Computed values

1. Ni2 Pd1 Zr2 (P4/mbm, No. 127): DFT-r2SCAN volume 15.9 Å³ per atom
2. L12 ZrRh3, +2.4% biaxial strain parallel to (111): DFT-r2SCAN lowest optical phonon at the zone centre (negative if imaginary) 130.9 cm⁻¹
3. Cl6 Co1 Na1 Ru1 (C2, No. 5): r²SCAN+U mean phonon frequency (Na) 136 cm-1, mean phonon frequency (Co) 153 cm-1, mean phonon frequency (Ru) 191 cm-1, mean phonon frequency (Cl) 188 cm-1
4. B1 Ni4 Si1 (Pnma, No. 62): DFT-r2SCAN interband ε2 (0.5 eV) 48, interband ε2 (0.75 eV) 33, interband ε2 (1 eV) 24, interband ε2 (1.25 eV) 20, interband ε2 (1.5 eV) 21, interband ε2 (2 eV) 18
5. Au2 Ba1 Mg1 Zn1 (F222, No. 22), atomic ordering with F222 symmetry: PET-OMat-S (machine-learned potential) shear modulus (Hill average) 13.84 GPa, Young's modulus (Hill average) 37.80 GPa, highest zone-centre vibration of the computed cell 237.5 cm⁻¹, energy relative to the I-4m2 order 3.079 meV/atom, Poisson's ratio (Hill average) 0.365, longitudinal speed of sound in a polycrystal 2.800 km/s
6. As1 B1 Ga3 P3 (Amm2, No. 38): DFT-r2SCAN mean electron mass 0.29 electron masses
7. Au2 Bi3 Sr2 (C2/m, No. 12): r²SCAN+rVV10 mean Bader charge (Sr) 1.40 e, mean Bader charge (Au) -1.00 e, mean Bader charge (Bi) -0.27 e
8. Cu3 Mo2 O9 (Pnma, No. 62): DFT-r2SCAN bulk modulus 56 GPa